DFT results

## C15 TaBe<sub>2</sub>
DFT-PBEsol results
unit cell volume (24 atoms): 271.2 Å³

## LaCo2BGe (space group I4mm)
DFT-PBEsol results
unit cell volume (10 atoms): 147.8 Å³